DFT results

formula, space group, theory, remark, result
As₂P₁₂SnZn, Pnma, r²SCAN, -, volume of the conventional unit cell (Z = 4) 1391 Å³
GaN₄Sc₃, P-6m2, LDA, -, volume of the conventional unit cell 98.76 Å³; number of formula units Z 1; volume per atom 12.34 Å³
AgAl₉Cu₂Ti₃, R3, r²SCAN, -, "volume of the conventional unit cell (hexagonal axes, 45 atoms) 762.7 Å³"
C₂Sc, P6/mmm, PET-OMAD-S (machine-learned potential), doubtful: it relaxed to a cell whose proportions differ from the given one's by over 8%, volume of the conventional unit cell 24.85 Å³; number of atoms in the cell 3
YRh3Al, Pm-3m, GGA-PBEsol, -, volume of the conventional unit cell 88.24 Å³; number of formula units Z 1
MnSO4, Cmcm, r2SCAN+U, -, volume of the conventional unit cell 277.7 Å³; number of atoms in the cell 24
CuSiSr₂, Amm2, rev-vdW-DF2, -, volume of the conventional unit cell (8 atoms) 224.0 Å³
ThO(OH)Cl, P3m1, HSE, -, volume of the conventional unit cell 87.15 Å³; number of formula units Z 1; volume per atom 17.43 Å³
S₃SeZn₄, P-4m2, BLYP+U, -, volume of the conventional unit cell 171.0 Å³; number of formula units Z 1
N₂NbZr, P-6m2, r²SCAN, -, volume of the conventional unit cell (4 atoms) 45.17 Å³
F₈HgSn, Cmmm, optB86b-vdW, -, volume of the conventional unit cell (Z = 2) 302.2 Å³
Hf₂HgS, R-3m, r²SCAN, -, volume of the conventional unit cell (hexagonal axes) 466.3 Å³; number of atoms in the cell 24; volume per atom 19.43 Å³
hcp Mg, P63/mmc, GGA-PBEsol, -, volume of the conventional unit cell 45.02 Å³; number of atoms in the cell 2
La₂STe, P6₃/mmc, HSE, -, volume of the conventional unit cell 234.8 Å³; number of formula units Z 2
Li3Sc5S8, R-3m, r²SCAN, -, "volume of the conventional unit cell (hexagonal axes, Z = 3) 845.8 Å³"
CdH₉K₃Mg₂, P-3m1, r²SCAN, -, volume of the conventional unit cell (Z = 1) 196.2 Å³; volume per atom 13.08 Å³
SnHgS2, R3m, GGA-PBEsol, -, "volume of the conventional unit cell (hexagonal axes, 12 atoms) 305.3 Å³; volume per atom 25.44 Å³"
potassium fluoride, Fm-3m, CHGNet 0.3.0 (machine-learned potential), -, volume of the conventional unit cell (Z = 4) 163.9 Å³; volume per atom 20.49 Å³
scheelite-type hafnium(IV) silicate, -, GGA-PBE, -, volume of the conventional unit cell (Z = 4) 237.0 Å³
AlGa₅N₆, P31m, GGA-PBEsol, -, volume of the conventional unit cell (Z = 1) 134.6 Å³
C₄TaWZr₂, P2/m, OFR2, -, volume of the conventional unit cell (Z = 1) 93.36 Å³
ScOH, Fddd, GGA-PBE, -, volume of the conventional unit cell (48 atoms) 545.0 Å³
AuCuNiZn, F-43m, PET-OMat-S (machine-learned potential), -, volume of the conventional unit cell (16 atoms) 218.3 Å³
Ni4SiB, Pnma, r²SCAN, -, volume of the conventional unit cell (24 atoms) 232.8 Å³; volume per atom 9.700 Å³